Simulation summary

Crystal  Space group  Method  Result
Rb2HgO2  I4/mmm  PET-OMat-S+D3(BJ) (machine-learned potential)  volume of the conventional unit cell 247.5 Å³; number of formula units Z 2; volume per atom 24.75 Å³
ScTi2N3  Immm  PET-MAD-S 1.6 (machine-learned potential)  volume of the conventional unit cell (12 atoms) 121.0 Å³; volume per atom 10.08 Å³
Ag2WS4  I-42m  r²SCANh  volume of the conventional unit cell 359.8 Å³; number of formula units Z 2
ordered BaMg0.5Cd0.5ZnAu2  C222  r2SCAN  volume of the conventional unit cell 482.7 Å³; number of atoms in the cell 20
Na4WMo3O14  P21  r2SCAN  volume of the conventional unit cell 542.5 Å³; number of atoms in the cell 44
PtNi3Al4  Cmmm  PBEsol  volume of the conventional unit cell 198.2 Å³; number of formula units Z 2
Ti3Hf  P63/mmc  r2SCAN  volume of the conventional unit cell 148.7 Å³; number of formula units Z 2; volume per atom 18.59 Å³
ordered Cd0.5Mg0.5Se0.25Te0.75  P3m1  r²SCAN+rVV10  volume of the conventional unit cell (8 atoms) 257.4 Å³; volume per atom 32.17 Å³
Ag2NiGeS4  I-4  vdW-DF2  volume of the conventional unit cell 380.3 Å³; number of atoms in the cell 16; volume per atom 23.77 Å³
PaGa3  I4/mmm  r2SCAN  volume of the conventional unit cell 158.2 Å³; number of atoms in the cell 8; volume per atom 19.78 Å³
MnCoPd3Ni3  P-4m2  PBE  volume of the conventional unit cell 104.6 Å³; number of formula units Z 1
TiBi2  I4/mcm  r2SCAN  volume of the conventional unit cell (12 atoms) 290.7 Å³
Ca2Ga2Al2Se7S  Pm  HSE06  volume of the conventional unit cell 364.2 Å³; number of formula units Z 1; volume per atom 26.01 Å³
cesium lithium chromate (CsLiCrO4)  F-43m  r2SCAN  volume of the conventional unit cell (Z = 4) 534.0 Å³
In2GaAlSb4  Pm  PBE  volume of the conventional unit cell 263.9 Å³; number of formula units Z 1; volume per atom 32.99 Å³
ScInGaN3  P3m1  PET-MAD-S 1.6 (machine-learned potential)  volume of the conventional unit cell (6 atoms) 66.24 Å³
ordered Hg0.0625Zn0.9375AlON  Cm  r²SCANh  volume of the conventional unit cell 1420 Å³; number of atoms in the cell 128
MgPtAu4  C2/c  r2SCAN  volume of the conventional unit cell 406.6 Å³; number of formula units Z 4; volume per atom 16.94 Å³
thallium gallium diselenide (TlGaSe2)  I4/mcm  r²SCAN+rVV10  volume of the conventional unit cell (16 atoms) 413.4 Å³
InGa6P4Sb3  Cm  HSE06  volume of the conventional unit cell (Z = 2) 684.1 Å³
MgZn4CuO6  P3m1  PBE  volume of the conventional unit cell (Z = 1) 146.5 Å³; volume per atom 12.21 Å³
Li2TeI6  R-3  rVV10  volume of the conventional unit cell (hexagonal axes) 943.2 Å³; number of atoms in the cell 27
VNbO4  Imm2  PBE  volume of the conventional unit cell (Z = 2) 217.0 Å³
MoCrB4  P3m1  r2SCAN  volume of the conventional unit cell (18 atoms) 153.0 Å³
MgHfPdIn  F-43m  HSE06  volume of the conventional unit cell 306.2 Å³; number of formula units Z 4; volume per atom 19.14 Å³
Li2PbGeSeS3  Cm  r2SCAN  volume of the conventional unit cell (Z = 2) 348.8 Å³
Ag2In4AsPTe4  C222  BEEF-vdW  volume of the conventional unit cell (24 atoms) 801.4 Å³; volume per atom 33.39 Å³
PbZrO2Se  P4/mmm  MACE-MPA-0 (machine-learned potential)  volume of the conventional unit cell (5 atoms) 98.78 Å³; volume per atom 19.76 Å³
AcCuO2  R-3m  r²SCAN+rVV10  volume of the conventional unit cell (hexagonal axes) 234.8 Å³; number of atoms in the cell 12
beta-bismuth monoiodide  C2/m  optB88-vdW  volume of the conventional unit cell 662.4 Å³; number of formula units Z 8
Na2MnBi2  Ibam  r2SCAN  volume of the conventional unit cell (Z = 4) 619.6 Å³; volume per atom 30.98 Å³
MgZn4Ga2  P-1  r2SCAN  volume of the conventional unit cell 114.9 Å³; number of formula units Z 1; volume per atom 16.42 Å³